Computed values

We ran r²SCAN+rVV10 with HSE06 band edges on hexagonal lanthanum(0001)/tetragonal AlGaAs₂(100) [zincblende (110)] (remark: this method failed a lab check: a barrier's change between two metals on one substrate) and found that its n-type barrier height is 0.79 eV and its p-type barrier height is 0.96 eV.
When Cs2BaSiO4 (Cmce) is calculated with DFT-r2SCAN, the formation energy from the elements is -2.63 eV per atom.
We ran HSE06 + SOC on PbCl2-type ThS2 (Pnma) and found that its undoped electrical conductivity over relaxation time along the a axis at 900 K is 8.9e-05 ×10¹⁸ per Ω m s, its intrinsic σ/τ along b at 900 K is 7.9e-05 ×10¹⁸ per Ω m s and its conductivity-to-relaxation-time ratio (undoped, c direction, 900 K) is 0.00010 ×10¹⁸ per Ω m s.
When Fe₂Ge (#164) is calculated with DFT-r2SCAN, the net magnetization is 1.54 Bohr magnetons per atom.
We ran DFT-r2SCAN on HfTi2C (Cmmm) and found that its avg. Bader charge (Hf) is 0.63 e, its avg. Bader charge (Ti) is 0.82 e and its avg. Bader charge (C) is -2.27 e.
We ran DFT-r2SCAN on CaN2Br2 (C2/m) and found that its band gap Eg neglecting spin-orbit coupling (r2SCAN) is 5.45 eV.
We ran HISS on InNbO₄ (#9) (remark: doubtful: it includes the strain energy of another functional's geometry) and found that its relative energy E_rel (reference: P2/c ordering) is 70.01 meV per atom.
When K3NaTl2Br6 (C2/m) is calculated with r²SCAN+rVV10 shifted to the HSE06 gap, the zero-frequency electronic refractive index is 1.82, the ε∞ is 3.31, the n at 589 nm is 1.87, the birefringence Δn at long wavelengths is 0.014, the birefringence at 589 nm is 0.016 and the Abbe number is 23.